At the DFT (PBEsol) level, ordered InP₀.₅Sb₀.₅ in No. 160 shows a conventional cell volume (hexagonal axes, 12 atoms) of 358.1 Å³.
At the r²SCAN+rVV10 level, C₁₅H₁₀N₂OS in No. 2 shows a conventional cell volume of 591.6 Å³, a number of atoms in the cell of 58 and a volume per atom of 10.20 Å³.
According to r2SCAN meta-GGA, Na₃NpO₄(OH)₂·2H₂O in No. 14 has a conventional cell volume of 377.3 Å³ and a number of formula units Z of 2.
According to MS2, LiLuF₄ in No. 88 has a conventional cell volume (Z = 4) of 275.5 Å³.
According to r2SCAN meta-GGA, Li3Al2 in R-3m has a conventional cell volume (hexagonal axes) of 242.4 Å³ and a number of formula units Z of 3.
According to DFT-LDA, ScGeTe₃ in No. 162 has a conventional cell volume of 291.8 Å³ and a number of formula units Z of 2.
According to DFT (PBEsol), ScYO₃ in No. 161 has a conventional cell volume (hexagonal axes) of 378.0 Å³ and a number of atoms in the cell of 30.
At the r²SCAN+rVV10 level, CaBe2Sb2 in P-3m1 shows a conventional cell volume of 109.7 Å³ and a number of atoms in the cell of 5.
At the MACE-MPA-0 (machine-learned potential) level, Pd2NiAg2Cu7 in Pmm2 shows a conventional cell volume of 162.3 Å³ and a number of formula units Z of 1.
At the rev-vdW-DF2 level, HgBr2 in Cmc21 shows a conventional cell volume (12 atoms) of 391.6 Å³.
At the r²SCAN+U level, NaCoO₂ in No. 122 shows a conventional cell volume of 199.5 Å³, a number of atoms in the cell of 16 and a volume per atom of 12.47 Å³.
At the r²SCAN+rVV10 level, MoI2 in Cmce shows a conventional cell volume of 2526 Å³ and a number of atoms in the cell of 72.